Ag₂Ir₄MoTi (P-4m2)
functional: HSE06 hybrid DFT
conventional cell volume (8 atoms): 118.6 Å³

ordered AuTe₀.₅Se₀.₅ (Cm)
functional: r²SCAN+rVV10
conventional cell volume (8 atoms): 197.8 Å³

Co₂O₅Sr₂ (P1)
functional: r²SCAN+U
conventional cell volume: 236.5 Å³
number of formula units Z: 2

CuAg5 (C2/m)
functional: r2SCAN meta-GGA
conventional cell volume: 196.4 Å³
number of atoms in the cell: 12

cubic caesium germanium chloride
functional: r2SCAN meta-GGA
conventional cell volume: 146.1 Å³
number of atoms in the cell: 5

orthorhombic CaVO3 (Pnma)
functional: r2SCAN meta-GGA
conventional cell volume (Z = 4): 211.4 Å³

Na₄P₂Sr (R-3m)
functional: r²SCAN+rVV10
conventional cell volume (hexagonal axes, 21 atoms): 493.3 Å³

Ta2WSi6 (C222)
functional: MACE-MPA-0 (machine-learned potential)
conventional cell volume (Z = 2): 253.1 Å³

B₄Er₂Mn (Ibam)
functional: DFT (PBE)
conventional cell volume (Z = 4): 418.6 Å³

cubic rhenium(VI) oxide
functional: DFT-LDA
conventional cell volume: 50.73 Å³
number of formula units Z: 1

rock-salt InSb (Fm-3m)
functional: DFT (PBEsol)
conventional cell volume: 220.0 Å³
number of atoms in the cell: 8

OSSn (P2₁3)
functional: PET-OMAD-S (machine-learned potential)
conventional cell volume (Z = 4): 187.0 Å³

CuMn2NbO6 (R3)
functional: DFT (PBEsol)
conventional cell volume (hexagonal axes, Z = 3): 312.3 Å³

AlBNSb (Pmm2)
functional: MS-B86bl
conventional cell volume: 58.64 Å³
number of formula units Z: 1

PbFCl-type lanthanum oxide chloride
functional: rVV10
conventional cell volume (Z = 2): 119.4 Å³

Hf₃O₈Si (P-43m)
functional: HSE06 hybrid DFT
conventional cell volume: 124.7 Å³
number of formula units Z: 1

GaSe₆Ta₃ (P6₃22)
functional: r2SCAN meta-GGA
conventional cell volume: 482.8 Å³
number of atoms in the cell: 20
volume per atom: 24.14 Å³

ordered Mg₀.₅Hg₀.₅PbP₂ (I-4)
functional: HSE06 hybrid DFT
conventional cell volume: 423.5 Å³
number of atoms in the cell: 16

Cd₂O₆ScTa (P2₁/c)
functional: r2SCAN meta-GGA
conventional cell volume (20 atoms): 239.2 Å³

Ge₂PSi₉Zr₆ (Cmcm)
functional: r2SCAN meta-GGA
conventional cell volume: 1231 Å³
number of atoms in the cell: 72
volume per atom: 17.10 Å³

ordered WGe₀.₅Si₁.₅ (Amm2)
functional: SevenNet-l3i5 (machine-learned potential)
conventional cell volume (12 atoms): 169.6 Å³

Li₆PZn₂ (P-3m1)
functional: r2SCAN meta-GGA
conventional cell volume (9 atoms): 125.5 Å³

C₂CrIn₂Zr₃ (P3m1)
functional: r²SCAN+rVV10
conventional cell volume (8 atoms): 136.2 Å³

MgN₄Ta₂ (Fd-3m)
functional: HSEsol
conventional cell volume: 665.3 Å³
number of atoms in the cell: 56